Y4ON (space group P21/m) | revTPSS | unit-cell volume 475.2 Å³ | number of formula units Z 4
InGaAl2N4 (space group Pm) | PBEsol | unit-cell volume 94.96 Å³ | number of formula units Z 1
Ga3AsTe3 (space group R3m) | LDA | unit-cell volume (hexagonal axes) 546.9 Å³ | number of atoms in the cell 21
Zr2WAg (space group P4/mmm) | r2SCAN | unit-cell volume 78.43 Å³ | number of atoms in the cell 4
CeRu2B2 (space group I4/mmm) | r2SCAN | unit-cell volume 154.3 Å³ | number of formula units Z 2
In6GaSb7 (space group R3) | HSE06 | unit-cell volume (hexagonal axes) 1432 Å³ | number of formula units Z 3
InGeO3 (space group P-31m) | r2SCAN | unit-cell volume (10 atoms) 147.0 Å³
RbTiSe2 (space group C2/c) | r2SCAN | unit-cell volume (Z = 4) 527.4 Å³ | volume per atom 32.96 Å³
SmCu2Ga2 (space group P4/nmm) | r2SCAN | unit-cell volume (10 atoms) 172.3 Å³
TiSiOF6 (space group P1) | r2SCAN+rVV10 | unit-cell volume (72 atoms) 912.2 Å³ | volume per atom 12.67 Å³
Y2MgAl (space group P4/mmm) | PBEsol | unit-cell volume (Z = 1) 98.09 Å³
ZnV2N4 (space group Fd-3m) | r2SCAN | unit-cell volume (56 atoms) 559.5 Å³ | volume per atom 9.990 Å³
Mg5P3I (space group Pmma) | r2SCAN | unit-cell volume (Z = 2) 458.5 Å³ | volume per atom 25.47 Å³
Ga2Al3SI9 (space group P1) | r2SCAN | unit-cell volume 666.3 Å³ | number of atoms in the cell 15 | volume per atom 44.42 Å³
TaOs (space group P4/mmm) | r2SCAN | unit-cell volume 31.94 Å³ | number of formula units Z 1
CuMo2Cl7 (space group P-1) | r2SCAN | unit-cell volume 464.8 Å³ | number of atoms in the cell 20